Simulation summary

Calculations on Y8Sn3Te4S (R-3m) with r2SCAN+rVV10 yield a shortest Y–S distance of 2.94 Å, a shortest Y–Sn distance of 2.99 Å and a shortest Y–Te distance of 3.11 Å. Calculations on ZnV3O7 (Pnma) with r2SCAN+U yield a shortest V–O distance of 1.63 Å and a shortest Zn–O distance of 1.99 Å. Calculations on ZrCrGe (P-62m) with r²SCAN yield a shortest Cr–Ge distance of 2.52 Å and a shortest Zr–Ge distance of 2.79 Å. Calculations on La2Ga3 (Cmce) with r²SCAN yield a minimum Ga–Ga interatomic distance of 2.68 Å and a shortest La–Ga distance of 3.19 Å.